## RbLaO2 (space group R-3m, #166)
PET-OMAD-S (machine-learned potential) results
S at 298.15 K: 128.68 J/(mol K)

## MgHfO3 (space group R3c, #161)
r2SCAN, quasi-harmonic to first order, at constant pressure, with the electrons' part, if any results
C_p(300 K) from r2SCAN: 96.0 J/(mol K)

## SrPt4Ge12 (space group Im-3)
r2SCAN meta-GGA results
formation energy relative to the convex hull: 21 meV atom⁻¹
atomisation energy per atom: 4.53 eV/atom
D(E_F): 0.49 per eV per atom
bare linear specific-heat coefficient γ_b: 19.4 mJ/(mol K²)
ρ: 8.83 g/cm3
ΔE_f with SOC: -0.347 eV/atom
expt.: Sommerfeld coefficient = 41 mJ/(mol K²) (filled skutterudite, specific heat)

## Ni2CuAuTe8 (space group C2/m, #12)
PBEsol+DMFT results
coefficient of the T-linear term in the electronic heat capacity: 17.75 mJ/(mol K²)

## Rh2CrSn (space group P4/mmm)
r2SCAN meta-GGA results
formation energy relative to the convex hull: 69 meV atom⁻¹
atomisation energy per atom: 4.75 eV/atom
D(E_F): 0.57 per eV per atom
bare linear specific-heat coefficient γ_b: 5.40 mJ/(mol K²)
ρ: 10.19 g/cm3
ΔE_f with SOC: -0.341 eV/atom

## ordered GaAs0.25P0.75 (space group Cm, #8)
DFT (PBEsol) results
directionally averaged linear coefficient of thermal expansion (CTE) at 300 K: 4.665 10⁻⁶/K
average Grüneisen parameter at 300 K: 0.632
C_P(T = 300 K): 44.54 J/(mol K)
S at 298.15 K: 56.42 J/(mol K)

## MnCo2CuInSi (space group P3m1, #156)
PET-OMat, harmonic, at constant volume, on a structure that the potential relaxed and DFT didn't results
lattice specific heat C_v at 298 K (harmonic phonons, ML potential): 137.4 J/(mol K)

## Pt10NiPd (space group C2/m, #12)
PBEsol+DMFT results
coefficient of the T-linear term in the electronic heat capacity: 41.04 mJ/(mol K²)

## HfTiMnRu (space group F-43m, #216)
PBEsol+DMFT results
coefficient of the T-linear term in the electronic heat capacity: 15.092 mJ/(mol K²)

## ReRhCoSi (space group F-43m, #216)
PBEsol+DMFT results
coefficient of the T-linear term in the electronic heat capacity: 33.652 mJ/(mol K²)

## Ba3Pd7Ag2 (space group R-3m)
r2SCAN meta-GGA results
formation energy relative to the convex hull: 0.0 meV atom⁻¹
atomisation energy per atom: 3.91 eV/atom
D(E_F): 0.20 per eV per atom
bare linear specific-heat coefficient γ_b: 5.8 mJ/(mol K²)
ρ: 9.07 g/cm3

## AgAlSiTe4 (space group I-4, #82)
DFT (PBEsol) results
minimum optical phonon frequency ω_min at the Γ point (imaginary modes negative): 46.37 cm-1
average high-frequency dielectric constant: 10.80
directionally averaged linear coefficient of thermal expansion (CTE) at 300 K: 10.10 10⁻⁶/K
average Grüneisen parameter at 300 K: 0.781
C_P(T = 300 K): 164.92 J/(mol K)
S at 298.15 K: 281.40 J/(mol K)